DFT results

When Mg2 Pa1 Se6 Tl3 in C2/m, no. 12 is calculated with HSE06, the calculated lowest direct bandgap is 2.04 eV, the calculated band-gap energy (incl. SOC) is 1.67 eV and the calculated direct band gap with SOC is 1.93 eV. When Bi1 Ni2 O6 Ti1 in R3, no. 146 is calculated with r2SCAN+U+rVV10, the calculated lowest direct bandgap is 0.51 eV. We ran HSE06 on C10H8N2O8Se2V2 in P-1 and found that its calculated lowest direct bandgap is 3.07 eV. When C₂₄H₂₄N₆O₈S₂Zn in P1̄, no. 2 is calculated with r2SCAN+rVV10, the calculated lowest direct bandgap is 1.98 eV.